| Formula | Symmetry | Functional | Result |
|---|---|---|---|
| B2 FeRh | Pm-3m, No. 221 | MS2 | total magnetic moment per formula unit 4.37 μB |
| Ni8Li | I4/mmm | r2SCAN meta-GGA | net magnetic moment 5.36 μB/formula unit |